Computed values

Q: What does TM give for Pd4AuIn (No. 12)?
A: The volume of the unit cell is 189.4 Å³ and the number of formula units Z is 2.

Q: What does r2SCAN+rVV10 give for CsCuHfSe3 (No. 11)?
A: The volume of the conventional unit cell (Z = 2) is 324.1 Å³.